orthorhombic CeCo2Ni3 [Cmmm] by DFT-r2SCAN → total moment μ_tot 3.2 μB per formula unit
orthorhombic dimolybdenum carbide by r2SCAN+rVV10 → total moment μ_tot 0.00 μB per formula unit